When Ni2SbSnZr2 (space group I-42d) is calculated with r²SCAN, the ε2 at 0.5 eV excluding the intraband (Drude) term is 1.3, the ε2 at 0.75 eV excluding the intraband (Drude) term is 0.70, the ε2 at 1 eV excluding the intraband (Drude) term is 1.1, the ε2 at 1.25 eV excluding the intraband (Drude) term is 2.0, the ε2 at 1.5 eV excluding the intraband (Drude) term is 1.6 and the ε2 at 2 eV excluding the intraband (Drude) term is 14.
We ran r²SCAN on Hf3IrSi3 (space group C2/m) and found that its ε2 at 0.5 eV excluding the intraband (Drude) term is 50, its ε2 at 0.75 eV excluding the intraband (Drude) term is 39, its ε2 at 1 eV excluding the intraband (Drude) term is 32, its ε2 at 1.25 eV excluding the intraband (Drude) term is 25, its ε2 at 1.5 eV excluding the intraband (Drude) term is 22 and its ε2 at 2 eV excluding the intraband (Drude) term is 18.
We ran r²SCAN on TbGa3 (space group P63/mmc) and found that its ε2 at 0.5 eV excluding the intraband (Drude) term is 59, its ε2 at 0.75 eV excluding the intraband (Drude) term is 31, its ε2 at 1 eV excluding the intraband (Drude) term is 33, its ε2 at 1.25 eV excluding the intraband (Drude) term is 42, its ε2 at 1.5 eV excluding the intraband (Drude) term is 41 and its ε2 at 2 eV excluding the intraband (Drude) term is 39.
We ran r²SCAN on NiZnGa2 (space group Cmcm) and found that its ε2 at 0.5 eV excluding the intraband (Drude) term is 40, its ε2 at 0.75 eV excluding the intraband (Drude) term is 27, its ε2 at 1 eV excluding the intraband (Drude) term is 32, its ε2 at 1.25 eV excluding the intraband (Drude) term is 31, its ε2 at 1.5 eV excluding the intraband (Drude) term is 29 and its ε2 at 2 eV excluding the intraband (Drude) term is 28.